At the r2SCAN with HSE06's shift level, TaLaAlOx glass (Ta:La:Al = 79:14:7) (remark: a learned potential made the glass) shows a computed Tauc optical gap of 4.789 eV and a RI at 633 nm of 2.039.